{"formula": "cadmium germanium phosphide chalcopyrite", "case": "positive charge carriers (holes)", "xc": "r²SCAN with spin–orbit coupling", "Seebeck coefficient at 900 K (doping 1e+18 per cm³) [μV/K]": 659, "Seebeck coefficient at 900 K (doping 1e+19 per cm³) [μV/K]": 463, "Seebeck coefficient at 900 K (doping 1e+20 per cm³) [μV/K]": 279, "Seebeck coefficient at 900 K (doping 1e+21 per cm³) [μV/K]": 131}
{"formula": "Al₃PdCa₃Si₂", "sg": "P-62m, #189", "xc": "r2SCAN", "shear modulus [GPa]": 55.4, "Young's modulus [GPa]": 133, "Poisson ratio": 0.20, "density [g/cm³]": 3.35, "hydrostatic bulk modulus [GPa]": 74.4, "universal anisotropy index": 0.19}
{"formula": "In₄SiGe₃O₁₄", "sg": "P1, #1", "xc": "r2SCAN", "remark": "doubtful: the cell isn't fully relaxed", "hole mass (harmonic mean over directions) [m_e]": 1.754, "highest zone-centre vibration of the computed cell [cm⁻¹]": 1116, "energy of mixing from In2Si2O7 and In2Ge2O7 in the P21/c structure [meV/atom]": 3.672}
{"formula": "ReBa₂LiN₄", "sg": "P2₁/m, #11", "case": "Mo_Re defect", "xc": "r²SCAN with HSE06 band edges", "emission width at 300 K (electron capture at charge 0) [eV]": 0.45}
{"formula": "MnCu₂KCl₈", "sg": "P-1, #2", "xc": "r²SCAN+U+rVV10", "energy above hull [meV/atom]": 58, "density [g/cm³]": 2.92}
{"formula": "RhSe₄", "sg": "P2₁/c, #14", "xc": "r²SCAN+rVV10", "mean Bader basin volume (Rh) [Å³]": 15.2, "mean Bader basin volume (Se) [Å³]": 23.9}
{"formula": "Cu2GaAlTe4", "sg": "I-4", "case": "holes", "xc": "r²SCAN with spin–orbit coupling", "remark": "The undoped crystal's own electrons and holes change the coefficient by 10 μV/K or more up to 10¹⁸ per cm³ at 900 K, and the second set's often at heavier doping and lower temperature too. Those values hang on the gap, and on giving electrons and holes the same relaxation time. r2SCAN usually makes a gap too narrow. HSE06 gives these bands a gap of 1.39 eV", "Seebeck coefficient at 600 K (doping 1e+18 per cm³) [μV/K]": 552, "Seebeck coefficient at 600 K (doping 1e+19 per cm³) [μV/K]": 356, "Seebeck coefficient at 600 K (doping 1e+20 per cm³) [μV/K]": 178, "Seebeck coefficient at 600 K (doping 1e+21 per cm³) [μV/K]": 72}
{"formula": "Mo₃Ga (100)/rhombohedral Al₂O₃ (01-12)", "xc": "r²SCAN+rVV10", "shortest distance across [Å]": 2.15, "interface dipole [eV]": 0.64}